First-principles data

DFT (r2SCAN) predicts that rhombohedral AcSI (space group R-3m, #166) has a calculated electronic band gap of 3.47 eV.

DFT (PBE) predicts that orthorhombic TiMn2Si6 (space group C222, #21) has a net magnetic moment μ of 0.00 μB/atom.

DFT (r2SCAN) gives cubic ScMnCo4 (space group F-43m, #216) a calculated density of 7.15 g cm⁻³, a cohesion energy of 4.60 eV per atom and a D(EF) of 1.04 per eV per atom.

PBE+D4 gives Zn8SeS3Te4 (space group I-4m2) an atomic volume of 24.3 Å^3/atom.